{"compound": "TiAg2", "space_group": "P6/mmm", "method": "PBEsol+DMFT", "electronic heat capacity coefficient γ [mJ/(mol K²)]": 7.455}
{"compound": "Hf2TiS2Se4", "space_group": "P3m1", "system": "-1.5% biaxial strain in the (0001) plane", "method": "PBEsol+DMFT", "electronic heat capacity coefficient γ [mJ/(mol K²)]": 1.881}
{"compound": "Mg2CoZn3", "space_group": "R-3m", "method": "PBEsol+DMFT", "electronic heat capacity coefficient γ [mJ/(mol K²)]": 9.870}
{"compound": "TiVS4", "space_group": "P2/m", "method": "PBEsol+DMFT", "electronic heat capacity coefficient γ [mJ/(mol K²)]": 15.300}
{"compound": "ZrTi2Co6P6", "space_group": "Fmmm", "method": "PBEsol+DMFT", "electronic heat capacity coefficient γ [mJ/(mol K²)]": 56.25}
{"compound": "Rh5Pt", "space_group": "P4/mmm", "method": "PBEsol+DMFT", "electronic heat capacity coefficient γ [mJ/(mol K²)]": 23.568}
{"compound": "Y3Rh2Au3", "space_group": "P-62m", "method": "PBEsol+DMFT", "electronic heat capacity coefficient γ [mJ/(mol K²)]": 8.680}
{"compound": "SrRu2Ge2", "space_group": "I4/mmm", "system": "(101)-oriented surface, 7.9 Å film", "method": "PBEsol+DMFT", "electronic heat capacity coefficient γ [mJ/(mol K²)]": 16.230}
{"compound": "TiCo4Pt", "space_group": "F-43m", "system": "-1% biaxial strain in the (111) plane", "method": "PBEsol+DMFT", "electronic heat capacity coefficient γ [mJ/(mol K²)]": 72.30}
{"compound": "Al3Ni2", "space_group": "Immm", "method": "PBEsol+DMFT", "electronic heat capacity coefficient γ [mJ/(mol K²)]": 5.285}
{"compound": "V2AuS4", "space_group": "Imm2", "method": "PBEsol+DMFT", "electronic heat capacity coefficient γ [mJ/(mol K²)]": 18.578}
{"compound": "TiNiCuAl", "space_group": "P-6m2", "method": "PBEsol+DMFT", "electronic heat capacity coefficient γ [mJ/(mol K²)]": 9.876}
{"compound": "Y4PdAu2Zn", "space_group": "R-3m", "method": "PBEsol+DMFT", "electronic heat capacity coefficient γ [mJ/(mol K²)]": 9.560}
{"compound": "Ti3Pt2PdZn2Al", "space_group": "Amm2", "method": "PBEsol+DMFT", "electronic heat capacity coefficient γ [mJ/(mol K²)]": 15.957}
{"compound": "HfMo2Ga2", "space_group": "P4/mbm", "system": "(100)-oriented surface, 10.3 Å film", "method": "PBEsol+DMFT", "electronic heat capacity coefficient γ [mJ/(mol K²)]": 8.310}
{"compound": "cubic perovskite SrNbO3", "system": "-0.8% biaxial strain in the (111) plane", "method": "PBEsol+DMFT", "electronic heat capacity coefficient γ [mJ/(mol K²)]": 4.130}
{"compound": "Ba2SrRuO6", "space_group": "I4/m", "system": "-1.5% biaxial strain in the (001) plane", "method": "PBEsol+DMFT", "remark": "not the ground state", "electronic heat capacity coefficient γ [mJ/(mol K²)]": 73.59}
{"compound": "Ca2RuGaN", "space_group": "P4/mmm", "method": "PBEsol+DMFT", "electronic heat capacity coefficient γ [mJ/(mol K²)]": 4.170}
{"compound": "LaRu2Ga3", "space_group": "P6/mmm", "method": "PBEsol+DMFT", "electronic heat capacity coefficient γ [mJ/(mol K²)]": 15.594}
{"compound": "BaNi2P4", "space_group": "I4/mmm", "method": "PBEsol+DMFT", "electronic heat capacity coefficient γ [mJ/(mol K²)]": 7.588}
{"compound": "Na2VS2F", "space_group": "C2/m", "system": "+1.12% shear strain between [010] and [100]", "method": "PBEsol+DMFT", "electronic heat capacity coefficient γ [mJ/(mol K²)]": 11.796}
{"compound": "Ti7Fe4Co2", "space_group": "C2/m", "system": "at 12 GPa", "method": "PBEsol+DMFT", "electronic heat capacity coefficient γ [mJ/(mol K²)]": 54.57}
{"compound": "MnRuP4", "space_group": "P2/m", "method": "PBEsol+DMFT", "electronic heat capacity coefficient γ [mJ/(mol K²)]": 25.398}
{"compound": "PtV2Ge4", "space_group": "R-3m", "method": "PBEsol+DMFT", "electronic heat capacity coefficient γ [mJ/(mol K²)]": 31.990}
{"compound": "Mo2N", "space_group": "R-3m", "method": "PBEsol+DMFT", "electronic heat capacity coefficient γ [mJ/(mol K²)]": 4.761}
{"compound": "ordered Zr0.5Ti0.5Al", "space_group": "P4/mmm", "method": "PBEsol+DMFT", "electronic heat capacity coefficient γ [mJ/(mol K²)]": 4.932}
{"compound": "Nb2W", "space_group": "I4/mmm", "system": "(001)-oriented surface, 14.6 Å film", "method": "PBEsol+DMFT", "electronic heat capacity coefficient γ [mJ/(mol K²)]": 7.323}
{"compound": "Co2Pt2NiAl", "space_group": "C2/m", "system": "-3% uniaxial strain along [001]", "method": "PBEsol+DMFT", "electronic heat capacity coefficient γ [mJ/(mol K²)]": 57.114}
{"compound": "ZrVS4", "space_group": "P-3m1", "method": "PBEsol+DMFT", "electronic heat capacity coefficient γ [mJ/(mol K²)]": 36.720}
{"compound": "NbAg4", "space_group": "I4/m", "method": "PBEsol+DMFT", "electronic heat capacity coefficient γ [mJ/(mol K²)]": 20.180}
{"compound": "NbAg", "space_group": "Pm-3m", "method": "PBEsol+DMFT", "electronic heat capacity coefficient γ [mJ/(mol K²)]": 4.578}
{"compound": "Nb2Co3NiSi4", "space_group": "P-4m2", "method": "PBEsol+DMFT", "electronic heat capacity coefficient γ [mJ/(mol K²)]": 22.42}